DFT results

Task: estimate the DFT (r2SCAN) result for La2Ag5Zn5 (space group Pmmm).
Answer: bare intraband plasma frequency ħω_p 4.54 eV, minimum unscreened ħω_p over polarizations 4.23 eV, lowest plasmon excitation energy 10.25 eV, plasmonic figure of merit −ε′/ε″ at 633 nm 0.70, α_s (opaque sample) 33 % and VLT (10 nm film) 33 %

Task: estimate the DFT (r2SCAN) result for Ba3Ta4O12 (space group Im-3m).
Answer: bare intraband plasma frequency ħω_p 3.70 eV, lowest plasmon excitation energy 1.88 eV, energy width of the transparent range above the plasmon 2.70 eV and mean imaginary dielectric constant ε₂ due to interband transitions at wavelengths of 800 to 2500 nm 1.4

Task: estimate the DFT (r2SCAN) result for Sr3Ag2Ga7 (space group R-3m).
Answer: bare intraband plasma frequency ħω_p 5.22 eV, minimum unscreened ħω_p over polarizations 4.31 eV, lowest plasmon excitation energy 11.98 eV, plasmonic figure of merit −ε′/ε″ at 633 nm 0.61, α_s (opaque sample) 30 % and VLT (10 nm film) 25 %

Task: estimate the DFT (r2SCAN) result for FeCo4Zn (space group Cmmm).
Answer: bare intraband plasma frequency ħω_p 6.68 eV, minimum unscreened ħω_p over polarizations 6.56 eV, lowest plasmon excitation energy 15.39 eV, plasmonic figure of merit −ε′/ε″ at 633 nm 0.31, α_s (opaque sample) 33 % and VLT (10 nm film) 23 %

Q: What does DFT (r2SCAN) give for CaPd3P (space group P4/nmm)?
A: The bare intraband plasma frequency ħω_p is 3.43 eV, the minimum unscreened ħω_p over polarizations is 3.35 eV, the lowest plasmon excitation energy is 12.37 eV, the α_s (opaque sample) is 47 %, the VLT (10 nm film) is 26 % and the hyperbolic window width is 0.00 eV.

Task: estimate the r2SCAN+rVV10 result for InZrS2 (space group P3m1).
Answer: bare intraband plasma frequency ħω_p 4.24 eV, minimum unscreened ħω_p over polarizations 1.83 eV, lowest plasmon excitation energy 8.62 eV, α_s (opaque sample) 53 %, VLT (10 nm film) 50 % and hyperbolic window width 0.45 eV

Task: estimate the DFT (r2SCAN) result for ZrNbNi2Ge4 (space group P4mm).
Answer: bare intraband plasma frequency ħω_p 2.81 eV, minimum unscreened ħω_p over polarizations 2.30 eV, lowest plasmon excitation energy 18.39 eV, α_s (opaque sample) 44 %, VLT (10 nm film) 20 % and hyperbolic window width 0.00 eV

Task: estimate the DFT (r2SCAN) result for Zr4GaN2 (space group Cmcm).
Answer: bare intraband plasma frequency ħω_p 3.27 eV, minimum unscreened ħω_p over polarizations 2.34 eV, lowest plasmon excitation energy 15.90 eV, α_s (opaque sample) 46 %, VLT (10 nm film) 28 % and hyperbolic window width 0.00 eV

Q: What does r2SCAN+rVV10 give for Ba2MgAg3Bi4 (space group P-4m2)?
A: The bare intraband plasma frequency ħω_p is 3.85 eV, the minimum unscreened ħω_p over polarizations is 0.46 eV, the lowest plasmon excitation energy is 10.84 eV, the α_s (opaque sample) is 52 %, the VLT (10 nm film) is 26 % and the hyperbolic window width is 0.75 eV.

Q: What does DFT (r2SCAN) give for Ca2Zn2Ga (space group C2/m)?
A: The bare intraband plasma frequency ħω_p is 3.86 eV, the minimum unscreened ħω_p over polarizations is 2.68 eV, the lowest plasmon excitation energy is 11.82 eV, the plasmonic figure of merit −ε′/ε″ at 633 nm is 0.45, the α_s (opaque sample) is 37 % and the VLT (10 nm film) is 32 %.

Task: estimate the DFT (r2SCAN) result for Mg6Rh5Sn (space group Immm).
Answer: bare intraband plasma frequency ħω_p 4.07 eV, minimum unscreened ħω_p over polarizations 3.71 eV, lowest plasmon excitation energy 15.04 eV, plasmonic figure of merit −ε′/ε″ at 633 nm 0.66, α_s (opaque sample) 35 % and VLT (10 nm film) 30 %

Task: estimate the r2SCAN+rVV10 result for Ag5SiTe6 (space group C2/m).
Answer: bare intraband plasma frequency ħω_p 3.48 eV, minimum unscreened ħω_p over polarizations 3.22 eV, lowest plasmon excitation energy 15.14 eV, plasmonic figure of merit −ε′/ε″ at 633 nm 0.12, α_s (opaque sample) 44 % and VLT (10 nm film) 48 %

Q: What does DFT (r2SCAN) give for BaNiIrZn (space group R3m)?
A: The bare intraband plasma frequency ħω_p is 3.35 eV, the minimum unscreened ħω_p over polarizations is 2.09 eV, the lowest plasmon excitation energy is 9.93 eV, the α_s (opaque sample) is 48 %, the VLT (10 nm film) is 34 % and the hyperbolic window width is 0.00 eV.

Q: What does DFT (r2SCAN) give for TiNbMnFe (space group P4mm)?
A: The bare intraband plasma frequency ħω_p is 3.41 eV, the minimum unscreened ħω_p over polarizations is 2.64 eV, the lowest plasmon excitation energy is 10.87 eV, the α_s (opaque sample) is 40 %, the VLT (10 nm film) is 11 % and the hyperbolic window width is 0.00 eV.

Task: estimate the DFT (r2SCAN) result for LaAuIn3 (space group I4mm).
Answer: bare intraband plasma frequency ħω_p 3.79 eV, minimum unscreened ħω_p over polarizations 2.53 eV, lowest plasmon excitation energy 11.49 eV, plasmonic figure of merit −ε′/ε″ at 633 nm 0.13, α_s (opaque sample) 39 % and VLT (10 nm film) 19 %

Q: What does DFT (r2SCAN) give for Mn2Ni9Ge (space group P4/mmm)?
A: The bare intraband plasma frequency ħω_p is 4.85 eV, the minimum unscreened ħω_p over polarizations is 4.68 eV, the lowest plasmon excitation energy is 12.75 eV, the plasmonic figure of merit −ε′/ε″ at 633 nm is 0.15, the α_s (opaque sample) is 37 % and the VLT (10 nm film) is 17 %.